Computed values

r2SCAN gives In4GaO6(PO4) (P-1) a unit cell volume of 409.3 Å³ and a number of atoms in the cell of 32.

PBEsol predicts that ZrWNbC3 (P3m1) has a unit cell volume (6 atoms) of 67.31 Å³.